First-principles data

At the r2SCAN+rVV10 level, KBa2PaS5 (Immm) shows a unit cell volume (Z = 2) of 579.4 Å³ and a volume per atom of 32.19 Å³.
According to DFT (r2SCAN), hexagonal CeCo3B2 (P6/mmm, No. 191) has a volume of the unit cell (Z = 1) of 65.88 Å³ and a volume per atom of 10.98 Å³.
At the r2SCAN+rVV10 level, Hg2GeO4 (C2/c) shows a volume of the conventional unit cell (Z = 8) of 819.8 Å³.
At the MACE-MPA-0 (machine-learned potential) level, Sc8FeCu2 (C2/m) shows a unit cell volume of 443.1 Å³, a number of formula units Z of 2 and a volume per atom of 20.14 Å³.
At the DFT (r2SCAN) level, cubic LiZrIrSn (P-43m, No. 215) shows a unit cell volume (16 atoms) of 275.9 Å³ and a volume per atom of 17.25 Å³.
According to DFT (LDA), triclinic C12H4I4O2S4 (P-1, No. 2) has a conventional cell volume (26 atoms) of 395.9 Å³ and a volume per atom of 15.23 Å³.
According to r2SCAN+rVV10, hexagonal Y5Pt3 (P63/mcm, No. 193) has a cell volume (16 atoms) of 377.1 Å³ and a volume per atom of 23.57 Å³.
According to r2SCAN+rVV10, rhombohedral LaAlO3 (R-3c) has a volume of the conventional unit cell (hexagonal axes) of 324.3 Å³ and a number of formula units Z of 6.
According to AM05, tetragonal Ti2Ru3IrAl2 (I-4m2, No. 119) has a conventional cell volume of 218.1 Å³, a number of formula units Z of 2 and a volume per atom of 13.63 Å³.
At the hybrid DFT (HSE06) level, tetragonal ordered ZnS0.8Te0.2 (I-4m2, No. 119) shows a unit cell volume (20 atoms) of 432.7 Å³ and a volume per atom of 21.63 Å³.
At the DFT-PBEsol level, triclinic Ag2Si4Bi5As (P1, No. 1) shows a unit cell volume (Z = 1) of 348.0 Å³ and a volume per atom of 29.00 Å³.
According to MS-PBEl, rhombohedral VRh3 (R-3m, No. 166) has a volume of the unit cell (hexagonal axes) of 160.9 Å³ and a number of formula units Z of 3.
According to optB88-vdW, cubic RuCuAl2 (Fm-3m, No. 225) has a cell volume V (16 atoms) of 218.1 Å³ and a volume per atom of 13.63 Å³.
According to r2SCAN+U, ordered spinel Li2NiGe3O8 has a conventional cell volume of 548.8 Å³, a number of atoms in the cell of 56 and a volume per atom of 9.800 Å³.
According to DFT (LDA), BaRuFeS6 (P-6m2) has a volume of the conventional unit cell (Z = 1) of 189.0 Å³ and a volume per atom of 21.00 Å³.
At the DFT (r2SCAN) level, monoclinic Ba2PbGe (C2, No. 5) shows a unit cell volume (8 atoms) of 300.9 Å³.
According to DFT (r2SCAN), monoclinic AgCuSe2 (C2/m, No. 12) has a volume of the conventional unit cell of 165.3 Å³ and a number of atoms in the cell of 8.
At the MACE-MPA-0 (machine-learned potential) level, α-CsPbBr3 shows a unit cell volume (5 atoms) of 217.4 Å³.
According to DFT-PBEsol, PbHgS2 (Pmc21) has a unit cell volume of 229.5 Å³, a number of formula units Z of 2 and a volume per atom of 28.69 Å³.
According to PBEsol+U, HfSiO4 (Cmmm) has a cell volume (12 atoms) of 121.8 Å³.
At the DFT-PBEsol level, orthorhombic Hf2SSeTe2 (Pmm2, No. 25) shows a unit cell volume of 330.1 Å³ and a number of formula units Z of 2.
According to DFT-PBEsol, orthorhombic Al2Rh (Pmmm, No. 47) has a unit cell volume (6 atoms) of 83.96 Å³.
According to hybrid DFT (HSE06), tetragonal Zr2TaIn (P4/mmm, No. 123) has a conventional cell volume (4 atoms) of 85.39 Å³.
According to r2SCAN+SOC, rhombohedral InAl4P5 (R3m, No. 160) has a conventional cell volume (hexagonal axes) of 645.6 Å³ and a number of formula units Z of 3.